First-principles data

| Compound | Space group | Theory | Result |
|---|---|---|---|
| Ca2AuN | Cmcm, No. 63 | r2SCAN | unit cell volume 314.6 Å³; number of atoms in the cell 16; volume per atom 19.66 Å³ |
| TaNbO5 | Cc, No. 9 | r2SCAN | unit cell volume (Z = 4) 336.6 Å³; volume per atom 12.02 Å³ |
| WHfS4 | P-6m2, No. 187 | rev-vdW-DF2 | unit cell volume 118.4 Å³; number of atoms in the cell 6; volume per atom 19.73 Å³ |
| Hf3MnRu4 | P4/mmm, No. 123 | r2SCAN | unit cell volume 129.0 Å³; number of formula units Z 1 |